* Y8AgIn7O24 in P-1, (2-10) surface: r2SCAN surface energy 1.1 J m⁻²